Calculated properties

formula	symmetry	system	functional	remark	result	measured
In0.25Al0.75As0.3125P0.6875/AlxGa1−xAs (x = 0.375) on a (001) GaAs substrate	-	-	HSE06+SOC	-	electron barrier from the first layer into the second 0.261 eV; hole barrier from the first layer into the second -0.477 eV; calculated first layer's gap 2.029 eV; calculated second layer's gap 1.812 eV	-
orthorhombic GaMg2N4P	Pmn2_1, no. 31	at T = 300 K	r2SCAN	-	lattice thermal conductivity (a) 47 W/(m K); lattice thermal conductivity (b) 33 W/(m K); lattice thermal conductivity (c) 50 W/(m K)	-
hexagonal AcH3O3	P6_3/m, no. 176	-	r2SCAN	-	formation energy -2.1 eV/atom	-
Fm-3m Pt(110) on P-421c Pd4Se(100), fit 3	-	-	r2SCAN+rVV10	-	work of separation 3.51 J/m²; shortest distance across 2.64 Å; contact potential 0.409 eV	-
cubic AgAlPtRu	F-43m, no. 216	-	SevenNet-l3i5 (machine-learned potential)	-	lowest optical phonon at the zone centre (negative if imaginary) 140.5 cm⁻¹	-
triclinic C10H17N7O2	P-1, no. 2	-	r2SCAN+rVV10 shifted to the HSE06 gap	-	onset of direct absorption at 1 per μm 2.93 eV; calculated onset above band gap 0.02 eV; onset of direct absorption at 10 per μm 2.97 eV; direct absorption at 589 nm 0.00 per μm; efficiency of an ideal solar cell 0.5 μm thick by direct absorption 4.6 %	-
hexagonal CuIn	P6_3/mmc, no. 194	-3% axial strain in the [1-100] direction	r2SCAN	doubtful: the k-mesh, or the interpolation on it, may be too coarse	lattice constant c 4.938 Å; shortest distance from Cu to its first shell of neighbours 2.469 Å	-
PdCoO2 (01-12) deposited on Y2SiO5 (10-1)	-	-	r2SCAN+rVV10 with HSE06 band edges	this method failed a lab check: a barrier's change between two metals on one substrate	electron barrier 3.20 eV; hole barrier 3.36 eV	-
PdIr2O6	P321	-	r2SCAN shifted to the HSE06 gap	-	calculated onset above band gap 0.08 eV; onset of direct absorption at 10 per μm 1.19 eV; direct absorption at 589 nm 50 per μm; efficiency of an ideal solar cell 0.5 μm thick by direct absorption 30.2 %	-
monoclinic AgCl4PbRb	P2_1/m, no. 11	-	r2SCAN+rVV10	-	field gradient Vzz (Pb) 10.0 ×10²¹ V/m²; field gradient's asymmetry (Pb) 0.07	-
cubic GaMgNiRu	F-43m, no. 216	at the lattice parameters of RuNiZnGa	rVV10	without LO-TO splitting	highest zone-center phonon frequency 338 cm-1	-
LaZn3In	Cmme	-	r2SCAN	-	resistivity times mean free path along worst axis 17.4 ×10⁻¹⁶ Ω m²	-
tetragonal Co4Ge6Sc	I-42m, no. 121	-	r2SCAN	-	electrons per atom (filled shells, Ge 4p) 2.8; band centre from the Fermi level (filled shells, Ge 4p) -4.25 eV	-
α-zirconium oxyphosphate	-	at T = 300 K	r2SCAN	-	lattice thermal conductivity 5.1 W/(m K); isotopically pure lattice thermal conductivity 5.1 W/(m K); lattice thermal conductivity in 100 nm grains 3.7 W/(m K); lattice thermal diffusivity 2.5 mm²/s; isochoric heat capacity 2.06 MJ/(m³ K); heat capacity weighted anharmonic linewidth percent of frequency 2.0	Zr2O(PO4)2 (β, Cmce): thermal conductivity 4.01 W/(m K) (ceramic, 298 K, about 96% dense)
tetragonal aluminium arsenate	I-4, no. 82	n-type conduction	HSE06+SOC	-	Seebeck coefficient at 600 K (doping 1e+18 per cm³) -504 μV/K; Seebeck coefficient at 600 K (doping 1e+19 per cm³) -308 μV/K; Seebeck coefficient at 600 K (doping 1e+20 per cm³) -132 μV/K	-
orthorhombic NbO4Sb	Pna2_1, no. 33	start: r²SCAN, carriers: holes	G0W0 from r2SCAN, with spin-orbit coupling where it matters, averaged at 300 K, over all directions	-	mean hole mass by G0W0 2.64 mₑ	-